DFT results

According to r2SCAN, rhombohedral NaH$_3$N$_3$C$_3$O$_3$Cl (No. 160) (under biaxial strain of -2.25% in the (0001) plane) has a lowest zone-centre optic mode frequency (negative when imaginary) of 33.62 1/cm, a mean electronic dielectric constant ε$_∞$ of 2.309, a mean long-wavelength refractive index of 1.520 and a birefringence Δn (n$_e$ − n$_o$) of -0.236.

According to PET-MAD-S 1.6 (machine-learned potential), K2CdF6 (Fm-3m) (on the lattice of Rb2CdF6) has a lowest zone-centre optic mode frequency (negative when imaginary) of -40.52 1/cm.

According to r2SCAN+D3(BJ), triclinic ZrAuCl$_6$ (No. 2) has a lowest zone-centre optic mode frequency (negative when imaginary) of 55.07 1/cm.

According to PBEsol, CaAg2GeS4 (I222) has a lowest zone-centre optic mode frequency (negative when imaginary) of 46.58 1/cm.

According to SevenNet-l3i5 (machine-learned potential), rhombohedral MgAl$_2$SnO$_6$ (No. 146) has a lowest zone-centre optic mode frequency (negative when imaginary) of 202.5 1/cm.

According to PBEsol, tetragonal CuPt (No. 129) has a lowest zone-centre optic mode frequency (negative when imaginary) of 91.17 1/cm.

According to r2SCAN, chalcopyrite CuBS$_2$ (+0.5% strain applied along the [110] axis) has a lowest zone-centre optic mode frequency (negative when imaginary) of 102.3 1/cm, a mean electronic dielectric constant ε$_∞$ of 7.771 and a mean long-wavelength refractive index of 2.788.

According to rev-vdW-DF2, tetragonal CsK$_2$Br$_3$ (No. 139) has a lowest zone-centre optic mode frequency (negative when imaginary) of 23.86 1/cm.